According to r²SCAN+rVV10, WSnS₄ (space group P2/m, no. 10) has a cell volume (Z = 1) of 127.2 Å³.
According to rVV10, Pd4Se7S (space group P3m1) has a unit cell volume of 248.6 Å³ and a number of atoms in the cell of 12.